DFT results

crystal & symmetry & case & theory & remark & result \\
\hline
TaGeAs & P4/nmm & - & r²SCAN & - & optical absorption per unit volume of a small spherical particle in water between 400 and 700 nm 6.9 μm²/μm³; optical absorption per unit volume of a small spherical particle in water between 700 and 1350 nm 3.2 μm²/μm³ \\
Zr8C3O2 & C2/m, no. 12 & - & isotropic Eliashberg theory in r2SCAN & - & superconducting critical temperature T_c (isotropic Migdal–Eliashberg, r2SCAN) 2.1 K \\
TiPtSe4 & P-3m1, no. 164 & - & r2SCAN+D3(BJ) & - & mean atomic volume 22 Å3/atom \\
Ca2CrTaO6 & I4/m, no. 87 & - & r2SCAN+U & - & magnetic moment per atom 0.0 Bohr magnetons per atom \\
Ta1.5Nb1.5Sn & Pm-3n, no. 223 & random alloy & r²SCAN & - & E_form -0.2 eV atom⁻¹ \\
Ta4FeCu & P4/mcc, no. 124 & - & r²SCAN & - & magnetic moment per atom 0.0 Bohr magnetons per atom \\
SrCaNiF6 & P-31c & - & HSE & - & calculated band gap E_g 6.6 eV \\
rock salt SnAs & Fm-3m, no. 225 & - & r²SCAN & without LO-TO splitting & top zone-centre optical mode 82 cm-1 \\